Simulation summary

spinel AgIn5S8, at 600 K
functional: r²SCAN
wavenumber below which vibrational modes carry 50% of the heat current: 29 cm^-1
wavenumber below which vibrational modes carry 90% of the heat current: 107 cm^-1

BeCd2O3 (Cmc21), at 300 K
functional: r²SCAN
wavenumber below which vibrational modes carry 50% of the heat current: 47 cm^-1
wavenumber below which vibrational modes carry 90% of the heat current: 140 cm^-1

B2Ba2CaO6 (C2/m), at 600 K
functional: r²SCAN
wavenumber below which vibrational modes carry 50% of the heat current: 54 cm^-1
wavenumber below which vibrational modes carry 90% of the heat current: 262 cm^-1